Simulation summary

| Formula | Space group | Method | Result |
|---|---|---|---|
| Ga2Al2P3As | Pmm2, No. 25 | PET-OMat-S (machine-learned potential) | volume of the conventional unit cell 172.3 Å³; number of formula units Z 1 |
| Rb3Ag3Bi2 | P-6m2 | DFT-r2SCAN | unit cell volume (Z = 1) 287.0 Å³ |
| Fe5Si | Cmmm, No. 65 | PET-OMat-S (machine-learned potential) | cell volume (Z = 2) 133.9 Å³ |
| ordered Mg0.5Hg0.5Te | P3m1, No. 156 | WC | volume of the unit cell (4 atoms) 139.4 Å³ |
| Ni6GaSn | P-6m2, No. 187 | DFT-r2SCAN | volume of the conventional unit cell 94.80 Å³; number of formula units Z 1 |
| Li7Ni2As3 | P3m1, No. 156 | DFT-r2SCAN | conventional cell volume 150.8 Å³; number of formula units Z 1 |
| Ru2NiAl3 | P-3m1, No. 164 | HSE12s | unit cell volume (6 atoms) 74.95 Å³ |
| YbYH3 | Fd-3m, No. 227 | DFT-r2SCAN | unit cell volume (Z = 16) 1127 Å³ |
| ordered Sn0.5Ge0.5S2 | P2/m, No. 10 | optB88-vdW | cell volume (6 atoms) 131.0 Å³ |
| Ru3Al5 | P-6m2, No. 187 | rSCAN | cell volume V (8 atoms) 115.9 Å³; volume per atom 14.49 Å³ |
| LuCuGe | P63mc | DFT-r2SCAN | volume of the conventional unit cell 105.8 Å³; number of atoms in the cell 6; volume per atom 17.64 Å³ |
| CuSn3O4 | P4mm | r2SCAN+rVV10 | conventional cell volume (Z = 2) 259.6 Å³ |
| Sn4Ge3PbSi2 | R3m, No. 160 | DFT-PBEsol | cell volume V (hexagonal axes) 856.6 Å³; number of formula units Z 3 |
| CaO2 | Immm, No. 71 | DFT-r2SCAN | conventional cell volume (Z = 2) 76.18 Å³; volume per atom 12.70 Å³ |
| thiospinel CuV2S4 | - | DFT-PBEsol | unit cell volume (Z = 8) 923.3 Å³ |
| Ti2VPt | P42/mmc, No. 131 | DFT-r2SCAN | volume of the unit cell (Z = 2) 120.8 Å³; volume per atom 15.10 Å³ |
| Na6S5O | P31m, No. 157 | DFT-PBEsol | unit-cell volume (12 atoms) 249.1 Å³; volume per atom 20.76 Å³ |
| Ca6Sc15Th2HfO32 | Pm, No. 6 | DFT-r2SCAN | unit cell volume 671.4 Å³; number of atoms in the cell 56 |
| K2LiCrF6 | P4/mmm, No. 123 | DFT-HSE06 | volume of the unit cell 132.8 Å³; number of formula units Z 1; volume per atom 13.28 Å³ |
| BiCdS2Br | C2/m, No. 12 | DFT-r2SCAN | cell volume 508.6 Å³; number of formula units Z 4 |
| AgGeBr3 | P1, No. 1 | r2SCAN+rVV10 | cell volume (Z = 1) 140.7 Å³ |
| WO2Cl2 | Cc, No. 9 | r2SCAN+D4 | unit-cell volume 418.0 Å³; number of formula units Z 4 |
| oP10-CrB4 | - | WC | unit cell volume (10 atoms) 72.75 Å³; volume per atom 7.275 Å³ |
| Y2TaReB8 | Pmc21 | DFT-r2SCAN | unit cell volume 255.6 Å³; number of atoms in the cell 24 |
| CaSc4Au5 | P4/mmm, No. 123 | DFT-r2SCAN | unit cell volume 201.3 Å³; number of formula units Z 1 |
| MoIrAl | Imma, No. 74 | PET-OMat-S (machine-learned potential) | conventional cell volume (Z = 4) 178.5 Å³ |
| CoAuO2 | R-3m, No. 166 | r2SCAN+rVV10 | volume of the unit cell (hexagonal axes) 130.0 Å³; number of atoms in the cell 12 |
| ZrCo6Ge6 | P6/mmm, No. 191 | SevenNet-l3i5 (machine-learned potential) | cell volume V 173.4 Å³; number of atoms in the cell 13 |
| HfSiO4 | P-4m2, No. 115 | SevenNet-l3i5 (machine-learned potential) | cell volume 61.90 Å³; number of formula units Z 1 |
| zinc-blende AlP | F-43m, No. 216 | DFT-PBEsol | conventional cell volume (8 atoms) 163.8 Å³ |
| TiTcS2Br2 | P-1, No. 2 | r2SCAN+rVV10 | unit cell volume 260.5 Å³; number of atoms in the cell 12 |
| ordered Cd0.75Hg0.25Se0.5S0.25Te0.25 | Cm, No. 8 | DFT-HSE06 | unit cell volume 474.5 Å³; number of atoms in the cell 16; volume per atom 29.66 Å³ |